Computed values

Formula & Symmetry & Method & Remark & Result \\
\hline
Rb3La2UTe6 & C2/m & r²SCAN+rVV10 & - & average volume per atom 40.0 A^3/atom \\
Y2Pt6Ge & P-3m1 & r2SCAN & - & enthalpy of formation -1.04 eV/atom \\
Tl2Ra2Ca2Cu3O10 & Imm2 & r2SCAN & - & minimum copper–oxygen bond distance d$_{min}$ 1.93 Å; minimum thallium–oxygen bond distance d$_{min}$ 2.01 Å; minimum calcium–oxygen bond distance d$_{min}$ 2.46 Å; minimum radium–oxygen bond distance d$_{min}$ 2.83 Å \\
rhombohedral MgHf$_2$C & R3m & PBEsol & without LO-TO splitting & highest-frequency Γ mode without LO–TO splitting 611 cm⁻¹ \\